Computed values

compound, symmetry, case, functional, remark, result
Bi₃LuO₆, "R3̄, No. 148", n-type conduction, r²SCAN with spin–orbit coupling, -, peak thermoelectric power factor per relaxation time at room temperature 9.6 ×10¹⁰ W/(m K² s); peak thermoelectric power factor per relaxation time at 600 K 15 ×10¹⁰ W/(m K² s); peak thermoelectric power factor per relaxation time at 900 K 18 ×10¹⁰ W/(m K² s)
CaO₄Y, "Cm, No. 8", -, "HSE06, on the structure from r²SCAN, of the electrons alone, at long wavelengths", -, birefringence Δn 0.179; RI 1.790
"Si–O–Ca–Mg–Na–Li glass (21.2 at.% Si, 57.9 at.% O, 6.7 at.% Ca, 3.6 at.% Mg, 8.1 at.% Na and 2.4 at.% Li)", -, -, r²SCAN+rVV10, a learned potential made the glass, density d 2.56 g/cc
KLi₄NbO₅, "P1̄, No. 2", "point defect Hᵢ, under the most favorable growth conditions for the defect", r²SCAN with HSE06 band edges, further charges may be stable, formation energy at the VBM for charge state +1 -1.64 eV; formation energy at the VBM for charge state 0 2.61 eV; formation energy at the VBM for charge state -1 6.09 eV